Calculated properties

zircon-type DyVO4 was studied in SCAN, where its cell volume V (24 atoms) equals 314.6 Å³.
Within DFT (PBEsol), N6 Nb1 Ti2 Zr3 (space group P3m1, no. 156) is found to have a cell volume V of 128.9 Å³, a number of formula units Z of 1 and a volume per atom of 10.74 Å³.
BaLaAgS3 (space group Pnma) was studied in r²SCAN+rVV10, where its unit cell volume equals 598.3 Å³ and its number of atoms in the cell equals 24.
Within PET-MAD-S 1.6 (machine-learned potential), As1 La1 Ru2 Si1 (space group I4mm, no. 107) is found to have a unit cell volume of 181.8 Å³ and a number of atoms in the cell of 10.
Within r2SCAN meta-GGA, Al3 Ba1 Si1 (space group I4mm, no. 107) is found to have a unit cell volume of 225.0 Å³ and a number of atoms in the cell of 10.
Cu5 Ta4 (space group I4/mmm, no. 139) was studied in PET-OMat-S (machine-learned potential), where its unit cell volume equals 270.8 Å³, its number of atoms in the cell equals 18 and its volume per atom equals 15.04 Å³.
Cu3 Ni1 (space group Pmmm, no. 47) was studied in PET-OMat-S (machine-learned potential), where its unit cell volume equals 45.89 Å³, its number of formula units Z equals 1 and its volume per atom equals 11.47 Å³.
Within PBE+D3(BJ), Hf2 Se1 Te3 (space group P3m1, no. 156) is found to have a conventional cell volume of 167.1 Å³ and a number of formula units Z of 1.
Ir2 Ni1 Si4 Ti1 (space group Pm, no. 6) was studied in r²SCAN+rVV10, where its unit cell volume (Z = 1) equals 111.3 Å³.
La1 O3 Y1 (space group C2/m, no. 12) was studied in r2SCAN meta-GGA, where its volume of the conventional unit cell (20 atoms) equals 301.0 Å³ and its volume per atom equals 15.05 Å³.
Mo1 O5 Sr2 (space group P212121, no. 19) was studied in r2SCAN meta-GGA, where its unit cell volume (Z = 4) equals 443.2 Å³.
Bi2 Ca1 La3 (space group P-4m2, no. 115) was studied in r²SCAN+rVV10, where its unit-cell volume (6 atoms) equals 204.5 Å³.